Computed values

r²SCAN+rVV10 with HSE06 band edges predicts that the R-3m Sb₂Te₃(0001)/R-3m YOF(0001) heterojunction has a valence offset (film less substrate) of 2.75 eV and a conduction offset (film less substrate) of -3.70 eV.
r²SCAN+U gives K₃UBr₆ in P2₁/c an electrons per atom (filled shells, K 3p) of 6.0, a band centre from the valence band top (filled shells, K 3p) of -14.21 eV, an electrons per atom (filled shells, U 6d) of 1.7, an electrons per atom (filled shells, U 5f) of 3.2, a band centre from the valence band top (filled shells, U 5f) of -0.08 eV and an electrons per atom (filled shells, Br 4p) of 5.6.
r2SCAN gives CaPdAuBi in F-43m a volume of 21.7 Å³ per atom.
r2SCAN gives Y₂Ga in Pnma a resistivity times mean free path along worst axis of 42.2 ×10⁻¹⁶ Ω m² and a spin polarisation of current of 65 %.
r²SCAN+rVV10 predicts that Y₈Si₃AsTe₃ in R-3m has an interband ε2 (0.5 eV) of 24, an interband ε2 (0.75 eV) of 9.5, an interband ε2 (1 eV) of 8.7, an interband ε2 (1.25 eV) of 9.9, an interband ε2 (1.5 eV) of 12 and an interband ε2 (2 eV) of 12.
r2SCAN predicts that AgMgRhF₆ in P-31c (at 600 K) has a frequency below which heat is carried (50%) of 51 cm-1 and a frequency below which heat is carried (90%) of 218 cm-1.
r²SCAN+rVV10 gives amorphous Ta62Nb24La14 oxide (remark: a learned potential made the glass) a density of 6.68 g/cm³.
r²SCAN+rVV10 gives RbK₄AuP₂ in P6₃/mmc a formation energy of -0.48 eV per atom.